First-principles data

| Formula | Symmetry | Theory | Result |
|---|---|---|---|
| BeHg4Se5 | I-4 | PET-OMAD-S+D3(BJ) (machine-learned potential) | unit cell volume (Z = 2) 497.8 Å³ |
| double perovskite Sr2CaTeO6 | - | DFT-r2SCAN | volume of the conventional unit cell (20 atoms) 279.0 Å³ |
| chalcopyrite AgAlSe2 | I-42d | DFT-r2SCAN | unit-cell volume (16 atoms) 393.9 Å³ |
| rock-salt MgSe | Fm-3m | DFT-PBEsol | cell volume V 161.4 Å³; number of formula units Z 4 |
| tetragonal neptunium trioxide | I4/mcm | r²SCAN+U | volume of the unit cell (Z = 4) 288.0 Å³; volume per atom 18.00 Å³ |
| cubic Ca4Ag3F12 | Im-3 | DFT-r2SCAN | unit-cell volume 613.7 Å³; number of atoms in the cell 38 |
| In3AlN2P2 | Pmm2 | DFT-PBEsol | unit cell volume 148.1 Å³; number of formula units Z 1 |
| Sb | Im-3m | PBE+D3(BJ) | unit-cell volume 51.53 Å³; number of atoms in the cell 2; volume per atom 25.76 Å³ |
| orthorhombic Pd4Ge | Cmmm | DFT-HSE06 | unit cell volume (10 atoms) 157.9 Å³ |
| Cs2CrMnF10 | Pmc21 | PBE+U | unit cell volume (28 atoms) 518.0 Å³ |
| PbCd3S4 | Pm | DFT-PBEsol | unit cell volume (8 atoms) 212.5 Å³ |
| trigonal PbCd3SSe3 | P3m1 | DFT-PBEsol | unit cell volume (Z = 1) 236.0 Å³ |
| orthorhombic PdNi2B | Cmcm | DFT-r2SCAN | volume of the conventional unit cell (16 atoms) 164.3 Å³ |
| InTaCl8 | P2 | PBE+D3(BJ) | volume of the unit cell 275.6 Å³; number of formula units Z 1 |
| Ruddlesden-Popper Ba2SnO4 | I4/mmm | r²SCAN+D3(BJ)-ATM | cell volume (14 atoms) 228.5 Å³; volume per atom 16.32 Å³ |
| orthorhombic CsKS | Pnma | SCAN | conventional cell volume (Z = 4) 417.0 Å³ |
| Li3NbO4 | Pnma | PET-OMat-S+D3(BJ) (machine-learned potential) | volume of the conventional unit cell 366.7 Å³; number of atoms in the cell 32; volume per atom 11.46 Å³ |
| Ti2Ni9Ge | P4/mmm | DFT-r2SCAN | cell volume 135.1 Å³; number of atoms in the cell 12 |
| hexagonal Hf6OsTe2 | P-62m | DFT-r2SCAN | volume of the unit cell 188.8 Å³; number of atoms in the cell 9 |
| rhombohedral Mn3Pt5SnSb | R-3m | DFT-PBE | volume of the unit cell (hexagonal axes) 1001 Å³; number of atoms in the cell 60 |
| Rb6Fe2O5 | Cm | PBE+U | unit cell volume 617.8 Å³; number of atoms in the cell 26 |
| Mg3Al2Se6 | R-3m | r²SCAN+rVV10 | unit cell volume (hexagonal axes, Z = 3) 746.5 Å³ |
| orthorhombic In2B2N3As | Pmm2 | PET-OMat-S (machine-learned potential) | cell volume V 111.2 Å³; number of atoms in the cell 8 |
| Pt2B | P63/mmc | HSEsol | volume of the conventional unit cell (6 atoms) 74.34 Å³ |
| KCoFeS2 | I-4m2 | DFT-r2SCAN | cell volume 186.8 Å³; number of atoms in the cell 10 |
| monoclinic La2N2S | C2/c | r²SCAN+rVV10 | unit cell volume (20 atoms) 378.0 Å³; volume per atom 18.90 Å³ |
| tetragonal Sr3Y2O6 | I4/mmm | DFT-r2SCAN | unit cell volume 375.8 Å³; number of formula units Z 2 |
| rhombohedral BaY2Si6 | R-3m | DFT (LDA) | volume of the conventional unit cell (hexagonal axes) 536.3 Å³; number of formula units Z 3 |
| trigonal Mo3IrAgAl3 | P3m1 | PET-OMAD-S (machine-learned potential) | unit cell volume 129.4 Å³; number of formula units Z 1; volume per atom 16.17 Å³ |
| monoclinic SnGe3O8 | C2/m | MACE-MPA-0 (machine-learned potential) | unit cell volume 249.7 Å³; number of atoms in the cell 24 |
| tetragonal CoPaON | P4/mmm | DFT-r2SCAN | unit cell volume 51.08 Å³; number of formula units Z 1 |
| monoclinic Pd2IBr3 | Cc | HSE06+D3 | unit cell volume 628.8 Å³; number of formula units Z 4; volume per atom 26.20 Å³ |